Computed values

[r2SCAN+rVV10] Mn12Rb7Sb12 (C2/m), 121Sb Mössbauer effect: mean IS (vs. InSb) = 0.72 mm/s